Calculated properties

At the r2SCAN level, Al2MnWO8 in #65 shows a unit cell volume of 230.4 Å³ and a number of atoms in the cell of 24. According to PBEsol, LiAgS in F-43m has a unit cell volume (12 atoms) of 205.2 Å³. At the r2SCAN+rVV10 level, TlGeS<sub>3</sub> in P-31m shows a unit cell volume of 233.6 Å³ and a number of atoms in the cell of 10. At the LAK level, AuCu3-type YSn<sub>3</sub> in Pm-3m shows a unit cell volume of 108.4 Å³ and a number of atoms in the cell of 4. According to PBEsol, InGaAs<sub>2</sub> in R-3m has a unit cell volume (hexagonal axes) of 246.6 Å³ and a number of formula units Z of 3. At the PET-OMAD-S+D3(BJ) (machine-learned potential) level, Rb3K3Hg3TeSe2 in Imm2 shows a unit cell volume (Z = 2) of 737.4 Å³ and a volume per atom of 30.73 Å³. At the WC level, Cs<sub>2</sub>AgAuTe<sub>2</sub> in P-6m2 shows a unit cell volume (6 atoms) of 216.5 Å³. At the CHGNet 0.3.0 (machine-learned potential) level, URh2Ge2 in P4/nmm (remark: not the ground state) shows a unit cell volume (10 atoms) of 178.3 Å³. According to PET-OMAD-S (machine-learned potential), HfBi in P2<sub>1</sub>3 has a unit cell volume (8 atoms) of 186.8 Å³. According to LDA, Sn2PbC in I-42d has a unit cell volume of 369.8 Å³ and a number of formula units Z of 4. At the r2SCAN+rVV10 level, NiIrSb6 in C2/m shows a unit cell volume (32 atoms) of 786.6 Å³. According to r2SCAN, Hf2InN in R3m has a unit cell volume (hexagonal axes) of 201.2 Å³ and a number of atoms in the cell of 12. According to PBEsol, PbFCl-type CeOBr has a unit cell volume (Z = 2) of 121.4 Å³. At the r2SCAN+U+rVV10 level, olivine MnFeSiO<sub>4</sub> shows a unit cell volume (Z = 4) of 312.8 Å³. At the PBEsol level, In<sub>3</sub>AlN<sub>2</sub>As<sub>2</sub> in P3m1 shows a unit cell volume of 157.5 Å³ and a number of atoms in the cell of 8. At the r2SCAN+D3(BJ) level, C<sub>26</sub>H<sub>8</sub>Br<sub>2</sub>F<sub>14</sub>N<sub>2</sub>O<sub>4</sub> in P-1 shows a unit cell volume of 635.3 Å³ and a number of atoms in the cell of 56. At the r2SCAN level, BaGeSi in Pmmm shows a unit cell volume (6 atoms) of 168.8 Å³. According to r2SCAN+rVV10, CsRbNbI<sub>6</sub> in C2 has a unit cell volume of 857.9 Å³ and a number of formula units Z of 2. At the PBE level, Hf<sub>2</sub>GeN<sub>2</sub>S<sub>2</sub> in R-3m shows a unit cell volume (hexagonal axes) of 334.5 Å³ and a number of atoms in the cell of 21. At the r2SCAN level, ilmenite-type lithium metaniobate shows a unit cell volume (hexagonal axes, Z = 6) of 334.6 Å³. According to r2SCAN, CeHf3O8 in P-1 has a unit cell volume (Z = 2) of 293.3 Å³. At the r2SCAN level, Ag<sub>2</sub>AlF<sub>5</sub> in Immm shows a unit cell volume (16 atoms) of 206.6 Å³ and a volume per atom of 12.91 Å³. According to MS2, Ca3AsIBr2 in P4/mmm has a unit cell volume (Z = 1) of 220.7 Å³. According to PET-OMat-S+D3(BJ) (machine-learned potential), LuAlBr<sub>5</sub>Cl in P1 has a unit cell volume of 232.7 Å³ and a number of atoms in the cell of 8. At the r2SCAN level, Pb3SnS4 in Pm-3m shows a unit cell volume (Z = 1) of 208.6 Å³. At the PET-OMat-S (machine-learned potential) level, AgAl3Bi2Se2 in P-4m2 shows a unit cell volume of 234.9 Å³, a number of formula units Z of 1 and a volume per atom of 29.36 Å³. At the HSE06+D3 level, Te<sub>2</sub>P<sub>2</sub>Se in R-3m shows a unit cell volume (hexagonal axes, Z = 3) of 354.1 Å³. At the PBEsol level, TiMo<sub>2</sub> in I4/mmm shows a unit cell volume of 91.94 Å³, a number of formula units Z of 2 and a volume per atom of 15.32 Å³. At the r2SCAN level, AgSe in Fm-3m shows a unit cell volume of 164.2 Å³ and a number of formula units Z of 4. According to LDA, P<sub>2</sub>SSe<sub>2</sub> in C2/m has a unit cell volume of 392.7 Å³ and a number of formula units Z of 4. According to PBE, Li<sub>2</sub>WO<sub>4</sub> (dilithium tungstate) in R3 has a unit cell volume (hexagonal axes, 21 atoms) of 382.2 Å³. According to r2SCAN, TaV<sub>3</sub>Co<sub>4</sub>Ge<sub>4</sub> in Pm has a unit cell volume of 154.7 Å³, a number of formula units Z of 1 and a volume per atom of 12.89 Å³.